Task: estimate the WC result for PdCu$_{2}$ [C2/m, No. 12] (+2.4% uniaxial strain along [100]).
Answer: theoretical electronic band gap 0.00 eV

Q: What does r2SCAN give for ZrAuGa [P6$_{3}$/mmc, No. 194]?
A: The theoretical electronic band gap is 0.00 eV.

Q: What does r2SCAN give for Ag$_{5}$Al$_{2}$ [Immm, No. 71]?
A: The theoretical electronic band gap is 0.00 eV.

Task: estimate the HSE06 result for GdScO3 [Imma].
Answer: theoretical electronic band gap 5.34 eV

Q: What does r2SCANh+SOC give for Cs$_{3}$Li$_{2}$I$_{5}$ [Imm2, No. 44]?
A: The theoretical electronic band gap is 4.70 eV.

Q: What does HSE06 give for CsHgBiF$_{6}$ [P312, No. 149]?
A: The theoretical electronic band gap is 4.93 eV.

Task: estimate the HSE06 result for Tl$_{3}$Ce$_{2}$NdS$_{6}$ [C2/m, No. 12] (remark: 4f levels left out).
Answer: theoretical electronic band gap 2.41 eV

Q: What does HSE06+D3 give for EuGa$_{2}$Se$_{4}$ [Fddd, No. 70]?
A: The theoretical electronic band gap is 2.05 eV.

Q: What does r2SCAN give for Sr$_{5}$CaAg$_{6}$ [Immm, No. 71]?
A: The theoretical electronic band gap is 0.00 eV.

Task: estimate the HSE06 result for Cd$_{7}$ZnTe$_{8}$ [F$\bar{4}$3m, No. 216].
Answer: theoretical electronic band gap 1.61 eV

Task: estimate the r2SCAN+rVV10 result for PrGdCl$_{3}$ [C2/m, No. 12] (remark: 4f levels left out).
Answer: theoretical electronic band gap 0.85 eV

Q: What does GW (G0W0 from r2SCAN) give for α-lithium aluminum oxide?
A: The theoretical electronic band gap is 10.10 eV.

Task: estimate the HSE06 result for Tl2AlF5 [Cmcm].
Answer: theoretical electronic band gap 4.91 eV

Task: estimate the TASK result for Ta3WSi3 [R3m].
Answer: theoretical electronic band gap 0.00 eV

Q: What does HSE06 give for BaHg$_{2}$ [C2/c, No. 15] (on the lattice of BaZn2)?
A: The theoretical electronic band gap is 0.00 eV.

Q: What does r2SCAN give for CsPbTlCl$_{6}$ [P312, No. 149]?
A: The theoretical electronic band gap is 2.39 eV.